DFT results

DFT-r2SCAN run on monoclinic Dy5(BO3)2F9 (space group C2/c) finished: elastic stiffness constant C44 = 75.9 GPa, elastic stiffness constant C55 = 56.5 GPa, elastic stiffness constant C66 = 64.5 GPa, elastic stiffness constant C15 = 17.7 GPa, elastic stiffness constant C25 = -8.9 GPa, elastic stiffness constant C35 = -2.7 GPa